[r²SCAN+U+rVV10] Cs3AgMn2Br8 (P-3m1): TMF = 4.6 K, paramagnetic Curie temperature θp = -14 K, width of the magnon spectrum = 0.81 meV
[DD-RSH-CAM with spin-orbit coupling] BiScO3 (#15): computed minimum direct energy gap less the fundamental gap with the dielectric-dependent range-separated hybrid DD-RSH-CAM = 0.16 eV
[r2SCAN] SrZnH4 (I41/a): magnetic moment per atom = 0.00 Bohr magnetons per atom
[r2SCAN] TaW4Si10 (#139): formation energy from the elements = -0.33 eV/atom